DFT results

DFT-HSE06 predicts that Sr3InRhO6 [R-3c] has a theoretical band gap of 3.36 eV.